| Compound | Functional | Cell volume [Å³] | Number of formula units Z |
|---|---|---|---|
| CsCl-type AlCo | PET-OMat-S (machine-learned potential) | 23.18 | 1 |